Computed values

At the rev-vdW-DF2 level, Zr₃Ti₃MgSe₂ (No. 189) shows a cell volume of 164.4 Å³ and a number of atoms in the cell of 9.

According to DFT-r2SCAN, Eu2Si2O7 (C2/m) has a cell volume V (22 atoms) of 299.6 Å³.

At the r²SCAN+U level, Y₆TiV₅O₂₄ (No. 119) shows a conventional cell volume (72 atoms) of 969.1 Å³.

According to MACE-MPA-0+D3(BJ) (machine-learned potential), MgSc₂Se₂S₂ (No. 5) has a unit cell volume (Z = 2) of 367.3 Å³.

At the SevenNet-l3i5 (machine-learned potential) level, Pb2SnNbO6 (R3m) shows a unit cell volume (hexagonal axes) of 487.8 Å³ and a number of atoms in the cell of 30.

According to revPBE, Bi₃(TeO₆)(BO₃) (No. 173) has a cell volume of 424.8 Å³ and a number of formula units Z of 2.

At the r²SCAN+rVV10 level, CeNb₂Sb₄ (No. 11) shows a cell volume V of 702.0 Å³, a number of formula units Z of 4 and a volume per atom of 25.07 Å³.

According to r²SCAN+SOC, BaIn₂ (No. 74) has a unit cell volume of 390.6 Å³ and a number of formula units Z of 4.

According to MACE-MPA-0 (machine-learned potential), WIr5Pd2 (Fmmm) has a unit cell volume (32 atoms) of 471.8 Å³.

At the DFT-r2SCAN level, MnPtBe (P63/mmc) shows a volume of the conventional unit cell of 76.20 Å³ and a number of atoms in the cell of 6.

According to PET-OMat-S (machine-learned potential), Sc₂InAlN₄ (No. 65) has a cell volume of 178.7 Å³ and a number of formula units Z of 2.

According to DFT-r2SCAN, KInMo2O8 (Pnma) has a cell volume V (Z = 4) of 765.1 Å³.

According to N12, HfTi₂GeO₈ (No. 10) has a volume of the conventional unit cell of 125.5 Å³ and a number of atoms in the cell of 12.

According to DFT-PBEsol, PtTe (No. 194) has a cell volume (4 atoms) of 85.48 Å³.

According to vdW-DF2, Cs₂MgI₄ (No. 139) has a unit-cell volume of 688.5 Å³ and a number of atoms in the cell of 14.

At the DFT-r2SCAN level, CsLaGeTe₄ (No. 4) shows a unit cell volume (14 atoms) of 568.3 Å³.